First-principles data

With r²SCAN+U, we obtain for UNb3O10 (Fddd) a stiffness matrix element C44 of 44.6 GPa, a stiffness matrix element C55 of 45.1 GPa and a stiffness matrix element C66 of 77.6 GPa.
With r2SCAN meta-GGA, we obtain for beta-NbPt3 a stiffness matrix element C46 of -10.8 GPa.
With r2SCAN meta-GGA, we obtain for Zr6PdZn (I4/mmm, no. 139) a stiffness matrix element C11 of 141 GPa, a stiffness matrix element C12 of 88.8 GPa, a stiffness matrix element C13 of 92.2 GPa, a stiffness matrix element C33 of 146 GPa, a stiffness matrix element C44 of 62.9 GPa and a stiffness matrix element C66 of 63.0 GPa.
With r2SCAN meta-GGA, we obtain for La4Ga3Al (Pmm2) a stiffness matrix element C11 of 92.6 GPa, a stiffness matrix element C12 of 25.0 GPa, a stiffness matrix element C13 of 27.1 GPa, a stiffness matrix element C22 of 80.7 GPa, a stiffness matrix element C23 of 32.3 GPa and a stiffness matrix element C33 of 80.2 GPa.
Calculations on Y2Zn3In3 (Pmmm, no. 47) with r2SCAN meta-GGA yield a stiffness matrix element C11 of 112 GPa, a stiffness matrix element C12 of 43.7 GPa, a stiffness matrix element C13 of 43.8 GPa, a stiffness matrix element C22 of 115 GPa, a stiffness matrix element C23 of 47.8 GPa and a stiffness matrix element C33 of 115 GPa.
Calculations on SnNbO4 (Cm, no. 8) with r2SCAN meta-GGA yield a stiffness matrix element C46 of -4.6 GPa.
With r²SCAN+rVV10, we obtain for C24H26Br2Si2 (P-1, no. 2) a stiffness matrix element C11 of 16.1 GPa, a stiffness matrix element C12 of 7.6 GPa, a stiffness matrix element C13 of 7.2 GPa, a stiffness matrix element C22 of 12.6 GPa, a stiffness matrix element C23 of 7.1 GPa and a stiffness matrix element C33 of 25.7 GPa.
Calculations on B4CO4 (I-4, no. 82) with r2SCAN meta-GGA yield a stiffness matrix element C11 of 516 GPa, a stiffness matrix element C12 of 164 GPa, a stiffness matrix element C13 of 140 GPa, a stiffness matrix element C33 of 482 GPa, a stiffness matrix element C44 of 289 GPa and a stiffness matrix element C66 of 280 GPa.
With r2SCAN meta-GGA, we obtain for Sr4Zn2Ga (R-3m, no. 166) a stiffness matrix element C11 of 43.7 GPa, a stiffness matrix element C12 of 15.4 GPa, a stiffness matrix element C13 of 10.6 GPa, a stiffness matrix element C33 of 40.4 GPa, a stiffness matrix element C44 of 14.5 GPa and a stiffness matrix element C14 of 0.8 GPa.
Calculations on Rb2MoAs2O9 (P-1, no. 2) with r2SCAN meta-GGA yield a stiffness matrix element C11 of 45.0 GPa, a stiffness matrix element C12 of 13.3 GPa, a stiffness matrix element C13 of 29.3 GPa, a stiffness matrix element C22 of 44.5 GPa, a stiffness matrix element C23 of 13.4 GPa and a stiffness matrix element C33 of 73.6 GPa.
With r2SCAN meta-GGA, we obtain for KCN7 (P21/c) a stiffness matrix element C44 of 9.3 GPa, a stiffness matrix element C55 of 5.6 GPa, a stiffness matrix element C66 of 4.2 GPa, a stiffness matrix element C15 of -6.3 GPa, a stiffness matrix element C25 of -1.1 GPa and a stiffness matrix element C35 of -2.4 GPa.
Calculations on Sr3GeTe4 (Pmn2_1, no. 31) with r²SCAN+rVV10 yield a stiffness matrix element C44 of 11.4 GPa, a stiffness matrix element C55 of 10.6 GPa and a stiffness matrix element C66 of 11.2 GPa.
Calculations on Nb2Co3Pt4 (C2/m, no. 12) with r2SCAN meta-GGA yield a stiffness matrix element C11 of 407 GPa, a stiffness matrix element C12 of 169 GPa, a stiffness matrix element C13 of 148 GPa, a stiffness matrix element C22 of 305 GPa, a stiffness matrix element C23 of 199 GPa and a stiffness matrix element C33 of 345 GPa.
With r2SCAN meta-GGA, we obtain for ordered Sc0.125Ga0.875N (Cm, no. 8) a stiffness matrix element C46 of 2.1 GPa.
With r2SCAN meta-GGA, we obtain for Cu8O7 (Cm, no. 8) a stiffness matrix element C11 of 248 GPa, a stiffness matrix element C12 of 94.4 GPa, a stiffness matrix element C13 of 148 GPa, a stiffness matrix element C22 of 205 GPa, a stiffness matrix element C23 of 59.1 GPa and a stiffness matrix element C33 of 163 GPa.
With r²SCAN+rVV10 and r²SCAN, we obtain for C5H12CdCl3N (Cc, no. 9) a stiffness matrix element C11 of 32.9 GPa, a stiffness matrix element C12 of 13.3 GPa, a stiffness matrix element C13 of 10.5 GPa, a stiffness matrix element C22 of 25.7 GPa, a stiffness matrix element C23 of 10.3 GPa and a stiffness matrix element C33 of 33.4 GPa.
With r²SCAN+U, we obtain for Cr(BF4)F (C2/c, no. 15) a stiffness matrix element C44 of 1.3 GPa, a stiffness matrix element C55 of 22.0 GPa, a stiffness matrix element C66 of 4.4 GPa, a stiffness matrix element C15 of 2.1 GPa, a stiffness matrix element C25 of 7.2 GPa and a stiffness matrix element C35 of -21.0 GPa.
Calculations on NaLa(CO3)2 (Pmc21) with r2SCAN meta-GGA yield a stiffness matrix element C44 of 37.1 GPa, a stiffness matrix element C55 of 29.9 GPa and a stiffness matrix element C66 of 23.1 GPa.
With r²SCAN+rVV10, we obtain for Y6RuI10 (P-1, no. 2) a stiffness matrix element C45 of 1.7 GPa, a stiffness matrix element C46 of -0.8 GPa and a stiffness matrix element C56 of -0.5 GPa.
Calculations on Ba6Pd2Ge (Fmmm, no. 69) with r²SCAN+rVV10 yield a stiffness matrix element C11 of 35.7 GPa, a stiffness matrix element C12 of 7.6 GPa, a stiffness matrix element C13 of 16.5 GPa, a stiffness matrix element C22 of 26.9 GPa, a stiffness matrix element C23 of 7.8 GPa and a stiffness matrix element C33 of 36.3 GPa.
Calculations on Cs3Bi7Se12 (Cm, no. 8) with r²SCAN+rVV10 yield a stiffness matrix element C46 of -2.3 GPa.
Calculations on AgTeO3 (P21/c) with r2SCAN meta-GGA yield a stiffness matrix element C11 of 94.0 GPa, a stiffness matrix element C12 of 71.1 GPa, a stiffness matrix element C13 of 66.8 GPa, a stiffness matrix element C22 of 122 GPa, a stiffness matrix element C23 of 47.5 GPa and a stiffness matrix element C33 of 75.6 GPa.
With r2SCAN meta-GGA, we obtain for MgP2O6 (C2/c) a stiffness matrix element C44 of 58.6 GPa, a stiffness matrix element C55 of 54.1 GPa, a stiffness matrix element C66 of 59.2 GPa, a stiffness matrix element C15 of 7.4 GPa, a stiffness matrix element C25 of -7.3 GPa and a stiffness matrix element C35 of -28.5 GPa.
Calculations on La2In3Ge2 (C2/m, no. 12) with r2SCAN meta-GGA yield a stiffness matrix element C44 of 54.1 GPa, a stiffness matrix element C55 of 37.5 GPa, a stiffness matrix element C66 of 35.0 GPa, a stiffness matrix element C15 of 5.4 GPa, a stiffness matrix element C25 of -4.0 GPa and a stiffness matrix element C35 of 3.0 GPa.